wurtzite AlSb (#186) by GGA-PBE → unit cell volume 120.4 Å³, number of formula units Z 2
Ba2MgH2S2 (#139) by HSE → unit cell volume (Z = 2) 302.7 Å³
Pb4SSe2Te (R3m) by SevenNet-l3i5 (machine-learned potential) → unit cell volume (hexagonal axes) 733.7 Å³, number of atoms in the cell 24
BaMgIn6 (#123) by r²SCAN → unit cell volume (Z = 1) 232.1 Å³
ordered In0.2Al0.8P (#160) by Hartree-Fock → unit cell volume (hexagonal axes, 30 atoms) 668.2 Å³
Rb3LiCd2H8 (#164) by r²SCAN → unit cell volume 247.7 Å³, number of atoms in the cell 14
Sr2NiSO6 (#87) by r²SCAN → unit cell volume (20 atoms) 213.7 Å³
Ac4Ga2AsN5 (#15) by r2SCAN+rVV10 → unit cell volume (Z = 4) 929.8 Å³
Tl3Ce3InS8 (R-3m) by r2SCAN+rVV10 → unit cell volume (hexagonal axes, Z = 3) 1278 Å³, volume per atom 28.39 Å³
V5Mo (#65) by OFR2 → unit cell volume 161.7 Å³, number of atoms in the cell 12, volume per atom 13.48 Å³
Ta2AlC MAX phase (P63/mmc) by r²SCAN → unit cell volume (Z = 2) 114.1 Å³, volume per atom 14.26 Å³
In4AlGa3N8 (Pm) by LDA → unit cell volume 207.7 Å³, number of formula units Z 1
Y3Rh2Pt (P4/mmm) by r²SCAN → unit cell volume (6 atoms) 122.0 Å³, volume per atom 20.33 Å³
Ba14Cu2In4N7 (P2/m) by r2SCAN+rVV10 → unit cell volume (54 atoms) 1569 Å³
In2Ga3AlSb6 (#8) by MACE-MPA-0+D3(BJ) (machine-learned potential) → unit cell volume 732.9 Å³, number of formula units Z 2
InAl2BN4 (#156) by GGA-PBE → unit cell volume (Z = 1) 85.96 Å³
Hf3Mo3C2N4 (#164) by GGA-PBEsol → unit cell volume 134.0 Å³, number of formula units Z 1, volume per atom 11.16 Å³
NdP5 (#11) by r²SCAN → unit cell volume (Z = 2) 258.8 Å³, volume per atom 21.57 Å³
ScIn3N4 (#215) by GFN1-xTB (tight binding) → unit cell volume 101.9 Å³, number of formula units Z 1, volume per atom 12.73 Å³
K5LiPb3I12 (P2/m) by HSEsol → unit cell volume (Z = 1) 942.3 Å³
C3H12AlN (#160) by rVV10 (remark: doubtful) → unit cell volume (hexagonal axes) 469.2 Å³, number of formula units Z 3
Ba24CrHf5O36 (P-1) by r²SCAN → unit cell volume (66 atoms) 1195 Å³, volume per atom 18.10 Å³
VFe3B4 (P21/m) by r²SCAN → unit cell volume 134.4 Å³, number of atoms in the cell 16
RhPt2Al4 (#12) by GGA-PBEsol → unit cell volume 210.1 Å³, number of formula units Z 2